Calculated properties

Compound; Symmetry; Functional; Remark; Result
Cu1 Ga7; Fm-3m; HSE12; -; conventional cell volume (Z = 4) 548.0 Å³
Fe1 Fr1 Mo2 O8; C2/m; r2SCAN+U; -; "unit cell volume 467.0 Å³; number of formula units Z 2"
W2N3; P-4m2; r2SCAN; -; volume of the conventional unit cell (5 atoms) 48.45 Å³
Fe2 Ni3 O8 Ti1; C2/m; PBEsol; doubtful; cell volume (Z = 2) 266.4 Å³
Au2 Hg1 Pb1 Te4; I-42m; MACE-MPA-0 (machine-learned potential); -; "unit-cell volume (Z = 2) 572.0 Å³; volume per atom 35.75 Å³"
Co1 Cu2 O3; P2_1/m; PBE+U; -; unit-cell volume (12 atoms) 126.8 Å³
P2 Si1; Pnnm; r2SCAN; -; unit cell volume (Z = 2) 96.30 Å³
Cr2 F8 Pd1; P-1; r2SCAN+U; -; volume of the unit cell (Z = 1) 145.4 Å³
Cr2S2Cl; Pnma; r2SCAN+rVV10; -; volume of the conventional unit cell (Z = 4) 368.8 Å³
BiGa2Al3As6; P3m1; SOGGA; -; unit cell volume (12 atoms) 292.5 Å³
Al3 Cu2 Ni2; I4mm; r2SCAN+rVV10; -; "unit cell volume 167.6 Å³; number of atoms in the cell 14"
Al2 Ce1 O6 Pb1; R32; PBE; -; "cell volume V (hexagonal axes, Z = 3) 332.6 Å³; volume per atom 11.09 Å³"